Task: estimate the MACE-MPA-0 (machine-learned potential) result for CuZn₃O₄ [P3m1, trigonal].
Answer: unit cell volume 98.17 Å³, number of formula units Z 1 and volume per atom 12.27 Å³

Task: estimate the DFT-PBEsol result for TaWCr₂ [Fm-3m, cubic].
Answer: unit cell volume 221.8 Å³, number of atoms in the cell 16 and volume per atom 13.86 Å³

Q: What does r²SCAN+rVV10 give for LaTiAs₂ [R-3m, rhombohedral]?
A: The unit cell volume (hexagonal axes, 12 atoms) is 269.3 Å³.

Task: estimate the r²SCAN+rVV10 result for Li10MgSn6F36 [P312].
Answer: unit cell volume 841.6 Å³, number of atoms in the cell 53 and volume per atom 15.88 Å³

Task: estimate the DFT (r2SCAN) result for Ga₄SiO₄ [I-4, tetragonal].
Answer: unit cell volume 278.8 Å³ and number of atoms in the cell 18

Task: estimate the PBE+U result for VFeO₃ [R-3, rhombohedral].
Answer: unit cell volume (hexagonal axes) 317.1 Å³ and number of atoms in the cell 30

Task: estimate the PBE+D3(BJ) result for Bi2S3 [R-3m].
Answer: unit cell volume (hexagonal axes) 380.6 Å³ and number of formula units Z 3

Task: estimate the optB88-vdW result for TiNiZnIn [F-43m].
Answer: unit cell volume (16 atoms) 246.1 Å³ and volume per atom 15.38 Å³

Q: What does DFT-PBEsol give for Nb₅WMn₄ [P4/mmm, tetragonal]?
A: The unit cell volume (Z = 1) is 144.6 Å³.

Task: estimate the PET-OMat-S (machine-learned potential) result for RuBC [P-6m2, hexagonal] (remark: not the ground state).
Answer: unit cell volume (3 atoms) 26.62 Å³

Task: estimate the r²SCAN+rVV10 result for Cu₂CdSnTeSe₃ [Cm, monoclinic].
Answer: unit cell volume (Z = 2) 408.0 Å³ and volume per atom 25.50 Å³

Q: What does r²SCAN+U give for CaMnFeO₄ [Pnma, orthorhombic]?
A: The unit cell volume is 300.4 Å³, the number of atoms in the cell is 28 and the volume per atom is 10.73 Å³.

Task: estimate the PET-OMat-S (machine-learned potential) result for CaNiSi₂ [P6₃/mmc, hexagonal].
Answer: unit cell volume 140.5 Å³ and number of formula units Z 2

Q: What does MEAM (force field) give for CoPt [P2/m, monoclinic]?
A: The unit cell volume is 81.21 Å³ and the number of formula units Z is 3.

Q: What does MACE-MPA-0 (machine-learned potential) give for AlCo₃ [P-6m2, hexagonal]?
A: The unit cell volume (Z = 1) is 46.76 Å³.

Q: What does DFT (r2SCAN) give for LuCu₆O₈ [Fm-3m, cubic]?
A: The unit cell volume is 772.0 Å³ and the number of atoms in the cell is 60.

Task: estimate the DFT (r2SCAN) result for Pt12Ga3Ge [P4/mmm].
Answer: unit cell volume 239.7 Å³, number of formula units Z 1 and volume per atom 14.98 Å³

Task: estimate the PET-OMat-S (machine-learned potential) result for LaCu₂Ga₂ [P4/nmm, tetragonal].
Answer: unit cell volume 186.4 Å³ and number of atoms in the cell 10

Task: estimate the DFT-PBE result for GaAl₃B₂As₆ [Cm, monoclinic].
Answer: unit cell volume (24 atoms) 481.7 Å³ and volume per atom 20.07 Å³

Task: estimate the hybrid DFT (HSE06) result for CsIO₃ [R3m, rhombohedral].
Answer: unit cell volume (hexagonal axes) 320.4 Å³, number of atoms in the cell 15 and volume per atom 21.36 Å³

Task: estimate the hybrid DFT (HSE06) result for LuYNCl₃ [P2₁/m, monoclinic].
Answer: unit cell volume 265.8 Å³ and number of formula units Z 2

Q: What does OFR2 give for Cs₂Ga₂AsPO [Cm, monoclinic]?
A: The unit cell volume (14 atoms) is 351.9 Å³.

Q: What does DFT (r2SCAN) give for Ti2S3 [R-3]?
A: The unit cell volume (hexagonal axes, 60 atoms) is 1064 Å³.

Q: What does hybrid DFT (HSE06) give for Ba2CaH6 [Fm-3m]?
A: The unit cell volume (36 atoms) is 613.5 Å³ and the volume per atom is 17.04 Å³.

Q: What does MACE-MPA-0 (machine-learned potential) give for K₂YAsO₄ [P2/m, monoclinic]?
A: The unit cell volume (Z = 1) is 124.8 Å³.

Q: What does DFT-PBEsol give for CdI2-type CoI₂?
A: The unit cell volume (3 atoms) is 78.48 Å³.

Q: What does PBE+D3(BJ) give for In₂Te₃ [R-3m, rhombohedral]?
A: The unit cell volume (hexagonal axes, 15 atoms) is 445.1 Å³ and the volume per atom is 29.68 Å³.

Q: What does rev-vdW-DF2 give for B3N2P [R32]?
A: The unit cell volume (hexagonal axes) is 449.9 Å³ and the number of formula units Z is 6.

Task: estimate the r²SCAN+U result for CaTiO₂ [P6₃/mmc, hexagonal].
Answer: unit cell volume (Z = 2) 89.92 Å³ and volume per atom 11.24 Å³

Task: estimate the r²SCAN+SOC result for MgScAu₂ [P6₃/mmc, hexagonal].
Answer: unit cell volume (8 atoms) 152.5 Å³

Task: estimate the DFT (r2SCAN) result for Ti₃Mn₃H [Fd-3m, cubic].
Answer: unit cell volume 1460 Å³, number of formula units Z 16 and volume per atom 13.04 Å³

Task: estimate the DFT-PBEsol result for Ti2FeIr2PtAl2 [P-4m2].
Answer: unit cell volume 109.8 Å³, number of atoms in the cell 8 and volume per atom 13.73 Å³